Computed values

Task: estimate the r²SCAN result for CoSnSb [#216].
Answer: energy above hull 149 meV/atom, cohesive energy 3.42 eV/atom, states at Fermi level 0.51 per eV per atom, unenhanced Sommerfeld coefficient 3.60 mJ/(mol K²), density 8.40 g/cm³ and formation energy with spin-orbit coupling 0.090 eV/atom

Q: What does r²SCAN give for LaNb2Ga2 [#139]?
A: The energy above hull is 118 meV/atom, the cohesive energy is 4.88 eV/atom, the states at Fermi level is 1.01 per eV per atom, the unenhanced Sommerfeld coefficient is 11.90 mJ/(mol K²) and the density is 7.31 g/cm³.

Q: What does r²SCAN give for RbNaHg4 [#191]?
A: The energy above hull is 0.0 meV/atom, the cohesive energy is 0.90 eV/atom, the states at Fermi level is 0.40 per eV per atom, the unenhanced Sommerfeld coefficient is 5.64 mJ/(mol K²), the density is 8.24 g/cm³ and the formation energy with spin-orbit coupling is -0.301 eV/atom.

Q: What does r²SCAN give for Sc8Cu2Au [#12]?
A: The energy above hull is 118 meV/atom, the cohesive energy is 4.14 eV/atom, the states at Fermi level is 0.64 per eV per atom, the unenhanced Sommerfeld coefficient is 16.6 mJ/(mol K²), the density is 4.89 g/cm³ and the formation energy with spin-orbit coupling is -0.197 eV/atom.

Q: What does r²SCAN give for Y2Fe2O7 [Fd-3m]?
A: The energy above hull is 0.0 meV/atom, the cohesive energy is 5.98 eV/atom, the states at Fermi level is 0.16 per eV per atom, the unenhanced Sommerfeld coefficient is 4.3 mJ/(mol K²) and the density is 5.37 g/cm³.

Task: estimate the r2SCAN+rVV10 result for Gd3MnI3 [#11].
Answer: energy above hull 0.0 meV/atom, cohesive energy 3.98 eV/atom, states at Fermi level 0.29 per eV per atom, unenhanced Sommerfeld coefficient 4.83 mJ/(mol K²), density 6.61 g/cm³ and formation energy with spin-orbit coupling -1.017 eV/atom

Task: estimate the r²SCAN result for CrNiP [#62].
Answer: energy above hull 0.0 meV/atom, cohesive energy 4.45 eV/atom, states at Fermi level 0.15 per eV per atom, unenhanced Sommerfeld coefficient 1.05 mJ/(mol K²) and density 6.62 g/cm³

Q: What does r²SCAN give for Mg4ZnGa2 [#166]?
A: The energy above hull is 68 meV/atom, the cohesive energy is 2.09 eV/atom, the states at Fermi level is 0.36 per eV per atom, the unenhanced Sommerfeld coefficient is 5.95 mJ/(mol K²) and the density is 3.62 g/cm³.

Task: estimate the r²SCAN result for BaMgGa [P4/nmm].
Answer: energy above hull 0.0 meV/atom, cohesive energy 2.57 eV/atom, states at Fermi level 0.69 per eV per atom, unenhanced Sommerfeld coefficient 4.89 mJ/(mol K²) and density 4.18 g/cm³

Q: What does r²SCAN give for La2Au4Ge3Sb [P-4m2]?
A: The energy above hull is 54 meV/atom, the cohesive energy is 4.20 eV/atom, the states at Fermi level is 0.43 per eV per atom, the unenhanced Sommerfeld coefficient is 10.1 mJ/(mol K²), the density is 10.54 g/cm³ and the formation energy with spin-orbit coupling is -0.640 eV/atom.

Q: What does r²SCAN give for V3Ni [#223]?
A: The energy above hull is 0.0 meV/atom, the cohesive energy is 4.84 eV/atom, the states at Fermi level is 0.96 per eV per atom, the unenhanced Sommerfeld coefficient is 9.08 mJ/(mol K²) and the density is 7.03 g/cm³.

Q: What does r²SCAN give for Ba2Eu2Cu2Ti2O11 [#123]?
A: The energy above hull is 10 meV/atom, the cohesive energy is 5.77 eV/atom, the states at Fermi level is 0.29 per eV per atom, the unenhanced Sommerfeld coefficient is 12.9 mJ/(mol K²) and the density is 6.83 g/cm³.

Q: What does r²SCAN give for Y2Sc [#189]?
A: The energy above hull is 43 meV/atom, the cohesive energy is 4.05 eV/atom, the states at Fermi level is 0.80 per eV per atom, the unenhanced Sommerfeld coefficient is 5.67 mJ/(mol K²) and the density is 4.02 g/cm³.

Q: What does r²SCAN give for CrMn6Ge6 [#191]?
A: The energy above hull is 56 meV/atom, the cohesive energy is 3.64 eV/atom, the states at Fermi level is 0.34 per eV per atom, the unenhanced Sommerfeld coefficient is 10.4 mJ/(mol K²) and the density is 7.42 g/cm³.

Q: What does r2SCAN+rVV10 give for AgSn4Se5 [#87]?
A: The energy above hull is 35 meV/atom, the cohesive energy is 3.45 eV/atom, the states at Fermi level is 0.29 per eV per atom, the unenhanced Sommerfeld coefficient is 6.8 mJ/(mol K²), the density is 6.46 g/cm³ and the formation energy with spin-orbit coupling is -0.385 eV/atom.

Q: What does r²SCAN give for HfTaGe [#139]?
A: The energy above hull is 9 meV/atom, the cohesive energy is 6.70 eV/atom, the states at Fermi level is 0.38 per eV per atom, the unenhanced Sommerfeld coefficient is 2.73 mJ/(mol K²), the density is 13.12 g/cm³ and the formation energy with spin-orbit coupling is -0.633 eV/atom.

Task: estimate the r²SCAN result for Sc3AgZn8 [#156].
Answer: energy above hull 18 meV/atom, cohesive energy 2.56 eV/atom, states at Fermi level 0.56 per eV per atom, unenhanced Sommerfeld coefficient 15.7 mJ/(mol K²) and density 6.59 g/cm³

Task: estimate the r²SCAN result for EuOsIrSi2 [#119].
Answer: energy above hull 0.0 meV/atom, cohesive energy 6.22 eV/atom, states at Fermi level 0.62 per eV per atom, unenhanced Sommerfeld coefficient 7.30 mJ/(mol K²), density 11.36 g/cm³ and formation energy with spin-orbit coupling -0.856 eV/atom

Task: estimate the r2SCAN+rVV10 result for Nb2PdSe6 [C2/m].
Answer: energy above hull 0.0 meV/atom, cohesive energy 4.61 eV/atom, states at Fermi level 0.17 per eV per atom, unenhanced Sommerfeld coefficient 3.51 mJ/(mol K²) and density 6.36 g/cm³

Q: What does r²SCAN give for YNi4CuSn2 [#166]?
A: The energy above hull is 91 meV/atom, the cohesive energy is 4.39 eV/atom, the states at Fermi level is 0.51 per eV per atom, the unenhanced Sommerfeld coefficient is 9.68 mJ/(mol K²), the density is 8.31 g/cm³ and the formation energy with spin-orbit coupling is -0.250 eV/atom.

Task: estimate the r²SCAN result for CoIr6Pt [C2/m].
Answer: energy above hull 69 meV/atom, cohesive energy 6.61 eV/atom, states at Fermi level 0.94 per eV per atom, unenhanced Sommerfeld coefficient 17.68 mJ/(mol K²), density 20.88 g/cm³ and formation energy with spin-orbit coupling 0.031 eV/atom

Q: What does r2SCAN+rVV10 give for La4SiBiSe2 [#10]?
A: The energy above hull is 49 meV/atom, the cohesive energy is 5.37 eV/atom, the states at Fermi level is 0.30 per eV per atom, the unenhanced Sommerfeld coefficient is 5.68 mJ/(mol K²), the density is 6.38 g/cm³ and the formation energy with spin-orbit coupling is -1.661 eV/atom.

Q: What does r2SCAN+rVV10 give for Mn2TiTe6 [C2/m]?
A: The energy above hull is 29 meV/atom, the cohesive energy is 3.51 eV/atom, the states at Fermi level is 0.43 per eV per atom, the unenhanced Sommerfeld coefficient is 9.09 mJ/(mol K²), the density is 6.20 g/cm³ and the formation energy with spin-orbit coupling is -0.523 eV/atom.

Q: What does r²SCAN give for Zr2Pt3Zn [P4mm]?
A: The energy above hull is 40 meV/atom, the cohesive energy is 6.00 eV/atom, the states at Fermi level is 0.37 per eV per atom, the unenhanced Sommerfeld coefficient is 5.22 mJ/(mol K²), the density is 13.26 g/cm³ and the formation energy with spin-orbit coupling is -0.987 eV/atom.